r2SCAN+U gives Li8CoO5F (P1) a volume of the conventional unit cell of 281.4 Å³, a number of atoms in the cell of 30 and a volume per atom of 9.380 Å³.